Simulation summary

formula	symmetry	case	functional	remark	result	experimental value
InAlN2	Pna21, orthorhombic	-	GW (G0W0@r2SCAN)	-	calculated smallest valence-to-conduction band separation at the same k-point 3.07 eV; quasiparticle residue at the top of the valence band 0.77; quasiparticle renormalization factor Z at the CBM 0.81; calculated band gap with SOC 3.07 eV; calculated spin-orbit-corrected direct band-gap energy 3.07 eV	Al0.5In0.5N (alloy, wurtzite, P63mc): optical gap 2.56 eV (film, sputtered on sapphire, degenerate n-type 10^20-10^21 cm-3, Burstein-Moss shifted)
Sn3Ge2Si3	P3m1, trigonal	neutral Si-on-Ge antisite defect (next to 4 Si), 32-site supercell, all Δμ = 0 relative to the elemental phases	HSE06 hybrid DFT	doubtful: it includes the strain energy of another functional's geometry	E_f 0.10 eV	-
BeGa2Si2O8	I41/acd	-	r2SCAN meta-GGA	-	compression modulus 211 GPa	-
NbCoNiRh	Pmmm, orthorhombic	-	r2SCAN+SOC	-	orbital magnetic moment of niobium with spins along c -0.006 Bohr magnetons; orbital magnetic moment of cobalt with spins along c 0.045 Bohr magnetons; orbital magnetic moment of rhodium with spins along c 0.009 Bohr magnetons; μ_orb of Nb (spins ∥ b) -0.006 Bohr magnetons; μ_orb of Co (spins ∥ b) 0.044 Bohr magnetons	-
Al0.9Mg0.1O1.45/1L MoSe2 insulator-semiconductor interface	-	-	dielectric-dependent PBE0	a learned potential made the glass; this method failed its lab check	calculated insulator bandgap E_g 7.083 eV	-
Ba2Zn4GaSi3	P-4m2, tetragonal	neutral missing Ga atom, under gallium-rich conditions	r2SCAN meta-GGA	-	E_f 0.60 eV	-
ZnNiSnO4	Imma, orthorhombic	for T = 600 K	r2SCAN+U	-	ω at 50% κ_ph accumulation 62 cm-1; ω at 90% κ_ph accumulation 144 cm-1	-
Na3AlAs2	Ibam	neutral Al vacancy, 48-atom cell, from the pure elements	DFT-LDA	doubtful: it includes the strain energy of another functional's geometry	E_f 3.74 eV	-
La(OH)Br2	P21/m	-	HSE06 hybrid DFT	-	calculated smallest valence-to-conduction band separation at the same k-point 5.27 eV; calculated band gap with SOC 4.68 eV; calculated spin-orbit-corrected direct band-gap energy 5.18 eV	-
Hf2Ti2C3	I4/mmm, tetragonal	-	SevenNet-0 (machine-learned potential)	-	lowest optical phonon frequency at Γ (imaginary shown as negative) 144.8 cm-1	-
MgNiSn3	Cmmm, orthorhombic	-	r2SCAN meta-GGA	-	Ni quadrupolar coupling magnitude 8.35 MHz; highest NQR transition frequency for Ni 4.22 MHz	-
BaCdSbF	P4/nmm, tetragonal	-	a fit to the RPA's screening (on r2SCAN's bands)	-	range-separation parameter of the model dielectric function 1.21 Å⁻¹	-
CaNH	Pnma, orthorhombic	-	r2SCAN meta-GGA	-	valence-band separation E_v1 − E_v2 0.23 eV	-
Ti2TaPd8	C2/m, monoclinic	-	r2SCAN meta-GGA	-	3d-projected local density of states at the Fermi level per eV per titanium atom 0.85; 5d-projected local density of states at the Fermi level per eV per tantalum atom 0.64; 4d-projected local density of states at the Fermi level per eV per palladium atom 0.18	-
Sr2Rh3AgBi4	P-4m2, tetragonal	-	r2SCAN+rVV10	-	per-atom electron population of the occupied Bi(6p) states 3.6; bismuth 6p band centre (filled states only, Fermi level at zero) -3.18 eV	-
NaZr2VF11	C2/m	-	HSE06 hybrid DFT	-	calculated energy gap 3.16 eV	-
NaC5H2O5N3·2H2O	P-1, triclinic	-	HSE06 hybrid DFT	-	calculated energy gap 3.16 eV	-
RbLiUSe3	Cmcm, orthorhombic	-	r2SCAN+rVV10	-	V_zz at the Rb nucleus 1.50 ×10²¹ V/m²; Rb-site field-gradient asymmetry parameter 0.07; Rb quadrupolar coupling magnitude 4.86 MHz; highest NQR transition frequency for Rb 2.43 MHz; V_zz at the Li nucleus 0.045 ×10²¹ V/m²; Li-site field-gradient asymmetry parameter 0.96	-
Mg2V3O8 (100) surface	C2/m, monoclinic	d_slab = 14.6 Å	r2SCAN meta-GGA	-	mean NN distance 1.875 angstrom; film thickness (nucleus to nucleus) 13.10 angstrom; shortest interatomic distance 1.821 angstrom	-
MgNiPdGa	F-43m, cubic	-	r2SCAN meta-GGA	-	per-atom electron population of the occupied Ni(3d) states 9.0; nickel 3d band centre (filled states only, Fermi level at zero) -1.69 eV; per-atom electron population of the occupied Pd(4d) states 9.4; palladium 4d band centre (filled states only, Fermi level at zero) -3.79 eV; per-atom electron population of the occupied Ga(4s) states 1.3; gallium 4s band centre (filled states only, Fermi level at zero) -7.30 eV	-
Ba2SrPoO6	R-3	-	r2SCAN shifted to the HSE06 gap	-	long-wavelength limit of the optical refractive index n_∞ 1.95; high-frequency dielectric constant 3.80; RI at 589 nm 2.00; Δn(λ → ∞) 0.020; Δn(589 nm) 0.021; Abbe number V_d 26	-
non-crystalline Al2O3-HfO2 (42.9 mol% Al2O3, balance HfO2)	-	-	r2SCAN+rVV10	a learned potential made the glass	constant-volume specific heat (harmonic approximation, 500 K) 0.503 J g⁻¹ K⁻¹; constant-volume specific heat (harmonic approximation, 600 K) 0.526 J g⁻¹ K⁻¹	-
FeGa2S4	I-4, tetragonal	-	r2SCAN meta-GGA	-	electron effective mass for density of states calculations 5.7 mₑ; conduction band effective density of states N_c at 300 K 3.4e+20 cm^-3; gap to the next-higher conduction band in the same spin channel 0.31 eV; hole effective mass 3.4 mₑ; valence-band density-of-states effective mass 6.3 mₑ; effective density of states for holes at T = 300 K 4e+20 cm^-3	-
CuCoS2	P21/m, monoclinic	-	DFT (PBEsol)	-	heat of formation -0.38 eV atom⁻¹	-